DFT results

Lu2Si2O7 (P43212) | r²SCAN | largest n3r over the permittivity along the field: 0.02 pm/V
Zn3Ba4F14 (#189) | r²SCAN | largest n3r over the permittivity along the field: 0.02 pm/V